Computed values

formula & symmetry & system & theory & remark & result \\
\hline
Rh$_2$CeSi$_2$ & I4/mmm & $\mathrm{Ag_{Rh}}$ center, 1 in 10 & MACE-MPA-0 (machine-learned potential) & - & substitution energy 2.07 eV \\
BeCa$_2$Si$_2$O$_7$ & P$\bar{4}$2$_1$m & - & r²SCAN & signs depend on the cell's orientation & e$_{14}$ 0.50 C m⁻²; e$_{36}$ 0.11 C m⁻² \\
PtMn$_2$Sr$_8$N$_8$ & C2/m & - & r²SCAN & - & absolute value of the spin moment μ$_S$ at the Mn site (SOC included) 1.22 μ_B; absolute value of the spin moment μ$_S$ at the Pt site (SOC included) 0.29 μ_B \\
HfAg$_2$Cl$_6$ & R$\bar{3}$ & - & r2SCAN+D3(BJ) & - & c$_{13}$ 16.16 GPa; c$_{33}$ 37.23 GPa; c$_{44}$ 8.27 GPa; VRH Poisson's ratio 0.354; aggregate compressional wave velocity V$_P$ 2.711 km/s; polycrystalline shear wave velocity 1.290 km/s \\